Calculations on the calcium indium aluminum selenide Ca2InAlSe5 (Cmc21, #36) with r²SCAN+rVV10 yield a hole effective mass along [001] of 0.81 m0, a hole effective mass along the a axis of 1.6 m0 and a hole effective mass along the b axis of 5.1 m0.
With r²SCAN+rVV10, we obtain for the thallium yttrium scandium sulfide Tl2YScS4 (P2/m, #10) a hole effective mass perpendicular to the ab plane of 0.18 m0, a hole effective mass along the b axis of 0.66 m0 and a hole effective mass along the a axis of 0.67 m0.
With r²SCAN+U, we obtain for SmCrO3 (samarium chromite) (Pnma, #62) a hole effective mass along the a axis of 3.4 m0, a hole effective mass along the b axis of 3.9 m0 and a hole effective mass along [001] of 4.1 m0.
With r2SCAN, we obtain for the sodium gold sulfide NaAuS3 (C2/c, #15) a mh at 8° to [100] of 0.62 m0, a hole mass 8° off the ab-plane normal of 1.9 m0 and a hole effective mass along the b axis of 4.5 m0.
Calculations on the potassium cadmium plutonium sulfide K2CdPuS4 (P2/m, #10) with r²SCAN+rVV10 yield a hole effective mass along the b axis of 0.36 m0 and a hole effective mass along the a axis of 2.8 m0.
Calculations on the samarium tin sulfide Sm2SnS5 (Pbam, #55) with r2SCAN yield a hole effective mass along the a axis of 0.63 m0, a hole effective mass along [001] of 1.3 m0 and a hole effective mass along the b axis of 1.6 m0.
Calculations on Ag2GeTe2S (Cmc21, #36) with r²SCAN+rVV10 yield a hole effective mass along the a axis of 0.49 m0, a hole effective mass along [001] of 1.1 m0 and a hole effective mass along the b axis of 1.8 m0.
Calculations on Cu2HgSiSe4 (Pmn21) with r2SCAN yield a hole effective mass along the a axis of 0.44 m0, a hole effective mass along the b axis of 1.5 m0 and a hole effective mass along [001] of 1.6 m0.
Calculations on the rubidium potassium lithium sulfide RbKLi2S2 (P4mm, #99) with r2SCAN yield an effective hole mass parallel to the ab plane of 1.1 m0 and a hole effective mass along [001] of 11 m0.
With r²SCAN+U, we obtain for the hafnium vanadium oxide HfV2O6 (C2/m, #12) a hole effective mass along the b axis of 2.2 m0 and a hole effective mass along the a axis of 13 m0.
Calculations on the cadmium zinc oxide CdZnO2 (P-4m2, #115) with r2SCAN yield an effective hole mass parallel to the ab plane of 1.3 m0 and a hole effective mass along [001] of 1.5 m0.
Calculations on TlTaSi3O9 (P-6c2) with r2SCAN yield an effective hole mass parallel to the ab plane of 3.6 m0 and a hole effective mass along [001] of 3.3 m0.
With r²SCAN+U, we obtain for TlBe2CrF8 (R-3) an effective hole mass parallel to the ab plane of 3.0 m0.
With r2SCAN, we obtain for the scandium rhodium fluoride ScRhF6 (R-3, #148) an effective hole mass parallel to the ab plane of 22 m0 and a hole effective mass along [001] of 9.6 m0.
Calculations on CuBS2 (P21, #4) with r2SCAN yield a mh at 23° to [100] of 1.5 m0, a hole effective mass along the b axis of 1.7 m0 and a hole mass 23° off the ab-plane normal of 2.4 m0.
Calculations on the thallium yttrium scandium telluride Tl3Y2ScTe6 (C2/m, #12) with r²SCAN+rVV10 yield a hole mass 2° off the ab-plane normal of 0.15 m0 and an effective hole mass at right angles to that direction of 0.27 m0.
With r²SCAN+U, we obtain for the lead uranium chloride PbUCl6 (P-31c, #163) an effective hole mass parallel to the ab plane of 4.8 m0 and a hole effective mass along [001] of 16 m0.
With r²SCAN+rVV10, we obtain for C2H3O7PU (P21/c, #14) a hole effective mass along the b axis of 21 m0.
Calculations on MgZnO2 (P3m1) with r2SCAN yield an effective hole mass parallel to the ab plane of 4.1 m0 and a hole effective mass along [001] of 2.8 m0.
Calculations on the rubidium mercury chromium bromide Rb2Hg2CrBr4 (I4/mmm, #139) with r²SCAN+rVV10 yield an effective hole mass parallel to the ab plane of 2.5 m0 and a hole effective mass along [001] of 0.53 m0.
With r²SCAN+U+rVV10, we obtain for RbLi2MnCl6 (P1) a hole mass 19° off [1−1−1] of 1.4 m0, a hole mass 14° off [11−1] of 3.9 m0 and a hole mass 16° off [1−11] of 6.5 m0.
Calculations on Cs2GeS3 (C2/m, #12) with r²SCAN+rVV10 yield a hole effective mass along the b axis of 2.5 m0, a hole mass 2° off [10−1] of 4.2 m0 and a hole mass 21° off the ab-plane normal of 5.2 m0.
With r2SCAN, we obtain for NaMg4As3O12 (I-42d, #122) an effective hole mass parallel to the ab plane of 7.6 m0.
With r2SCAN, we obtain for NaBiWO8Se (I-4, #82) an effective hole mass parallel to the ab plane of 1.6 m0 and a hole effective mass along [001] of 3.2 m0.
Calculations on ScSeBr (Pmmn, #59) with r²SCAN+rVV10 yield a hole effective mass along the a axis of 0.29 m0, a hole effective mass along the b axis of 0.61 m0 and a hole effective mass along [001] of 33 m0.
With r²SCAN+rVV10, we obtain for Pb(PF6)2 (P-4m2) an effective hole mass parallel to the ab plane of 1.6 m0 and a hole effective mass along [001] of 39 m0.
Calculations on CaGaIO6 (P-31c) with r2SCAN yield an effective hole mass parallel to the ab plane of 10 m0 and a hole effective mass along [001] of 4.8 m0.
Calculations on the francium palladium hydride Fr3PdH5 (P4/mbm, #127) with r2SCAN yield an effective hole mass parallel to the ab plane of 0.65 m0 and a hole effective mass along [001] of 0.72 m0.
Calculations on Pr4(SeO3)2(SeO4)F6 (C2/c) with r2SCAN yield a hole effective mass at 16° from the normal to the bc plane of 2.4 m0, a hole eff. mass (16° from c) of 7.0 m0 and a hole effective mass along the b axis of 15 m0.
With r2SCAN, we obtain for MgIrNbO6 (P42nm) an effective hole mass parallel to the ab plane of 4.6 m0 and a hole effective mass along [001] of 17 m0.
Calculations on Nd3Si2O8Cl (Pnma) with r2SCAN yield a hole effective mass along the a axis of 1.5 m0 and a hole effective mass along [001] of 3.7 m0.
Calculations on the manganese aluminum fluoride MnAlF5 (Cmcm, #63) with r²SCAN+U yield a hole effective mass along the b axis of 12 m0.